Cl1 Na1 O2 Te1 in Cmcm / r2SCAN+U / unit cell volume 337.8 Å³ / number of formula units Z 4 / volume per atom 16.89 Å³
Al9 Ru2 Sr1 in P6/mmm / r2SCAN / unit cell volume 226.8 Å³ / number of formula units Z 1 / volume per atom 18.90 Å³
Mo1 Ti1 in Cmmm / r2SCAN / unit cell volume (4 atoms) 63.24 Å³ / volume per atom 15.81 Å³
Na3Li(SO4)2·6H2O in R3c / r2SCANh / unit cell volume (hexagonal axes, Z = 6) 1814 Å³
Cu4 Ni1 in I4/mmm / PBEsol / unit cell volume 111.1 Å³ / number of atoms in the cell 10 / volume per atom 11.11 Å³
Ge1 Si2 Sn1 in Fmm2 / PBE / unit cell volume 421.3 Å³ / number of atoms in the cell 16 / volume per atom 26.33 Å³
In1 Nb2 in I4/mmm / HSE06 / unit cell volume 115.4 Å³ / number of atoms in the cell 6
Ge2 Ta1 Zn1 in P4/mmm / r2SCAN / unit cell volume 65.46 Å³ / number of formula units Z 1